When C24H24N2O12 (space group P-1) is calculated with r2SCAN+rVV10, the N 2p electron count per atom (filled states) is 3.0 and the occupied N 2p band centre relative to the VBM is -6.85 eV.

When PuI2Br6 (space group C2/c) is calculated with r2SCAN+rVV10, the Pu 6d electron count per atom (filled states) is 2.2, the Pu 5f electron count per atom (filled states) is 5.0, the occupied Pu 5f band centre relative to the VBM is -1.90 eV, the I 5p electron count per atom (filled states) is 4.8, the occupied I 5p band centre relative to the VBM is -1.59 eV and the Br 4p electron count per atom (filled states) is 5.1.